Simulation summary

compound	symmetry	method	result
RuRh7Pt4	P-3m1, No. 164	r²SCAN	Ru-site field-gradient asymmetry parameter 0.00
Co2MnSe4	Fd-3m, No. 227	r²SCAN	Se-site field-gradient asymmetry parameter 0.00
PtVTe2	P21/c, No. 14	r2SCAN+rVV10	V-site field-gradient asymmetry parameter 0.98; modulus of the vanadium nuclear quadrupole coupling e²Qq/h 2.26 MHz; highest NQR transition frequency for V 0.435 MHz
WNi8Ir2	P-1	r²SCAN	W-site field-gradient asymmetry parameter 0.93
Ba4SrSb3O12	Im-3m, No. 229	r²SCAN	Sb-site field-gradient asymmetry parameter 0.00; modulus of the antimony nuclear quadrupole coupling e²Qq/h 373 MHz; highest NQR transition frequency for Sb 112 MHz
CaCu3Ru4O12	Im-3	r²SCAN	Ru-site field-gradient asymmetry parameter 0.00; modulus of the ruthenium nuclear quadrupole coupling e²Qq/h 6.68 MHz; highest NQR transition frequency for Ru 2.00 MHz; principal EFG component Vzz at the O site -8.64 ×10²¹ V/m²; O-site field-gradient asymmetry parameter 0.32; modulus of the oxygen nuclear quadrupole coupling e²Qq/h 5.35 MHz
Li2Ta2Ir2GaAl	P-4m2, No. 115	r²SCAN	Al-site field-gradient asymmetry parameter 0.00; modulus of the aluminum nuclear quadrupole coupling e²Qq/h 0.220 MHz; highest NQR transition frequency for Al 0.066 MHz
Zr2PdPtCu2Al2	P-4m2, No. 115	r²SCAN	Al-site field-gradient asymmetry parameter 0.75; modulus of the aluminum nuclear quadrupole coupling e²Qq/h 0.391 MHz; highest NQR transition frequency for Al 0.108 MHz